First-principles data

Crystal & Symmetry & Theory & Remark & Result \\
\hline
CaVZnF6 & P312, No. 149 & CAM-B3LYP & - & volume of the conventional unit cell (9 atoms) 120.1 Å³; volume per atom 13.35 Å³ \\
BaNiSb2 & Cmcm, No. 63 & r²SCAN+rVV10 & - & volume of the conventional unit cell (Z = 4) 414.7 Å³; volume per atom 25.92 Å³ \\
La3AuN3 & P4/mmm, No. 123 & SOGGA & - & volume of the conventional unit cell 124.0 Å³; number of atoms in the cell 7; volume per atom 17.72 Å³ \\
SrIr6Sb4 & P-6m2, No. 187 & r²SCAN & - & volume of the conventional unit cell 205.1 Å³; number of formula units Z 1 \\
Rb2NiP2 & Cmcm, No. 63 & r²SCAN+rVV10 & - & volume of the conventional unit cell 523.8 Å³; number of atoms in the cell 20 \\
ordered InSe0.75S0.25 & P3m1, No. 156 & PET-OMat-S+D3(BJ) (machine-learned potential) & - & volume of the conventional unit cell (8 atoms) 229.5 Å³ \\
NbMoCo6 & P-6m2, No. 187 & r²SCAN & - & volume of the conventional unit cell (Z = 1) 91.23 Å³; volume per atom 11.40 Å³ \\
Cs2HgO2 & I4/mmm, No. 139 & PET-MAD-S 1.6+D3(BJ) (machine-learned potential) & - & volume of the conventional unit cell 278.6 Å³; number of formula units Z 2; volume per atom 27.86 Å³ \\
FePt2O6 & P-31m, No. 162 & r²SCAN & - & volume of the conventional unit cell 95.94 Å³; number of atoms in the cell 9 \\
Ni3CdZn2Al12 & P4/mmm, No. 123 & GGA-PBEsol & - & volume of the conventional unit cell 296.8 Å³; number of atoms in the cell 18; volume per atom 16.49 Å³ \\
Rb2Pd3Se4 & Fddd, No. 70 & GGA-PBEsol & - & volume of the conventional unit cell (72 atoms) 1892 Å³ \\
Ni7Ge & Fm-3m, No. 225 & GGA-PBEsol & - & volume of the conventional unit cell (Z = 4) 341.4 Å³ \\
Al7O3N5 & R3m, No. 160 & r²SCAN & - & volume of the conventional unit cell (hexagonal axes, 45 atoms) 447.7 Å³ \\
cubic RbTaO3 & - & r²SCAN & - & volume of the conventional unit cell 65.60 Å³; number of atoms in the cell 5 \\
Ti8Ru13Ge7 & Cm, No. 8 & r²SCAN & - & volume of the conventional unit cell 778.4 Å³; number of formula units Z 2 \\
Bi2SbS3 & P-3m1 & GGA-PBE & - & volume of the conventional unit cell 150.8 Å³; number of atoms in the cell 6; volume per atom 25.14 Å³ \\
Mg3Lu & Pm-3m, No. 221 & CHGNet 0.3.0 (machine-learned potential) & - & volume of the conventional unit cell 98.44 Å³; number of atoms in the cell 4; volume per atom 24.61 Å³ \\
LaCuCdAs2 & P3m1, No. 156 & GGA-PBEsol & - & volume of the conventional unit cell (Z = 1) 111.5 Å³; volume per atom 22.30 Å³ \\
WMoN2 & P-3m1, No. 164 & GGA-PBE & - & volume of the conventional unit cell 40.57 Å³; number of formula units Z 1 \\
Mg3Hg5S6Se2 & P3m1, No. 156 & HISS & - & volume of the conventional unit cell 403.2 Å³; number of atoms in the cell 16; volume per atom 25.20 Å³ \\
LiBiO2 & P21/m, No. 11 & rev-vdW-DF2 & - & volume of the conventional unit cell 117.6 Å³; number of formula units Z 2 \\
ScAlN2 & P-3m1 & PET-OMat-S (machine-learned potential) & - & volume of the conventional unit cell 119.8 Å³; number of atoms in the cell 12 \\
LaMn2Si2 & I4/mmm, No. 139 & HSE & doubtful & volume of the conventional unit cell (10 atoms) 195.6 Å³; volume per atom 19.56 Å³ \\
YPd4Au7 & P-1 & r²SCAN & - & volume of the conventional unit cell 206.9 Å³; number of atoms in the cell 12 \\